Simulation summary

Calculations on the RhAs/β-Ga₂O₃ (100) interface with r2SCAN with HSE06 band edges (remark: this method failed its lab check) yield an electron Schottky barrier of 1.23 eV and a hole Schottky barrier of 2.95 eV.
Calculations on the HfH₂/Si (100) interface with r2SCAN with HSE06 band edges (remark: this method failed its lab check) yield an electron Schottky barrier of 0.24 eV and a hole Schottky barrier of 0.88 eV.
With r2SCAN+rVV10 with HSE06 band edges, we obtain for AuIn₂ (111)/ZrSe₂ monolayer (remark: this method failed a lab check: a barrier's change between two contacts, against spectra) an electron Schottky barrier of 0.239 eV and a hole Schottky barrier of 0.804 eV.
Calculations on Al (100) [Fm3̄m] on a NaMgAs (001) [P4/nmm] substrate with r2SCAN+rVV10 with HSE06 band edges (remark: this method failed a lab check: a barrier's change between two metals on one substrate) yield an electron Schottky barrier of 0.663 eV and a hole Schottky barrier of 1.09 eV.
Calculations on Au (111) [Fm3̄m] on a ZrO₂ (210) [Pca2₁] substrate with r2SCAN+rVV10 with HSE06 band edges (remark: this method failed a lab check: a barrier's change between two metals on one substrate) yield an electron Schottky barrier of 2.61 eV and a hole Schottky barrier of 2.89 eV. When Au on ZrO2 is measured, the Schottky barrier for electrons is 3.5 eV (ALD film on (100) Si, internal photoemission).
Calculations on PtIn₂ (110) [Fm3̄m] on a SiO₂ (001) [I4̄2d] substrate with r2SCAN+rVV10 with HSE06 band edges (remark: this method failed a lab check: a barrier's change between two metals on one substrate) yield an electron Schottky barrier of 3.47 eV and a hole Schottky barrier of 4.36 eV.
Calculations on the CoSi/Si (111) interface, with interfacial Ge with r2SCAN with HSE06 band edges (remark: this method failed its lab check) yield an electron Schottky barrier of 0.51 eV and a hole Schottky barrier of 0.61 eV.
With r2SCAN+rVV10 with HSE06 band edges, we obtain for NbN (100) [Fm3̄m] on an AlGaN₂ (010) [Pmc2₁] [wurtzite (10-10)] substrate (remark: this method failed a lab check: a barrier's change between two metals on one substrate) an electron Schottky barrier of 2.01 eV and a hole Schottky barrier of 2.38 eV.
With r2SCAN+rVV10 with HSE06 band edges, we obtain for Cmcm CaAg(010) on P63/mmc MoS2(0001) (remark: this method failed a lab check: a barrier's change between two metals on one substrate) an electron Schottky barrier of 0.44 eV and a hole Schottky barrier of 1.00 eV.
Calculations on P21/m HfTe3(001) on Cmcm TlI(111) with r2SCAN+rVV10 with HSE06 band edges (remark: this method failed a lab check: a barrier's change between two metals on one substrate) yield an electron Schottky barrier of 1.66 eV and a hole Schottky barrier of 0.589 eV.
With r2SCAN with HSE06 band edges, we obtain for the Pd₃B/AlGaAs₂ (001) interface (remark: this method failed its lab check) an electron Schottky barrier of 0.99 eV and a hole Schottky barrier of 0.75 eV.
With r2SCAN+rVV10 with HSE06 band edges, we obtain for CaAg (010) [Cmcm] on a La₂O₂S (0001) [P3̄m1] substrate (remark: this method failed a lab check: a barrier's change between two metals on one substrate) an electron Schottky barrier of 0.44 eV and a hole Schottky barrier of 3.64 eV.
With r2SCAN+rVV10 with HSE06 band edges, we obtain for P21/c MoO2(10-1) on I-42d AgAlTe2(101) (remark: this method failed a lab check: a barrier's change between two metals on one substrate) an electron Schottky barrier of 1.63 eV and a hole Schottky barrier of 0.33 eV.
Calculations on ZrIr3 on AlN(10-10) with r2SCAN with HSE06 band edges (remark: this method failed its lab check) yield an electron Schottky barrier of 3.03 eV and a hole Schottky barrier of 2.58 eV.
Calculations on amorphous La₀.₇P₀.₃O₁.₈ on a GaN substrate with r2SCAN with hybrid band edges (remark: a learned potential made the glass; this method failed a lab check: barrier for electrons) yield an electron barrier from GaN into La₀.₇P₀.₃O₁.₈ of 2.625 eV.
With r2SCAN+rVV10 with HSE06 band edges, we obtain for Cmcm TiSi2(021) on Pnma Sb2Se3(101) (remark: this method failed a lab check: a barrier's change between two metals on one substrate) an electron Schottky barrier of 0.35 eV and a hole Schottky barrier of 1.00 eV.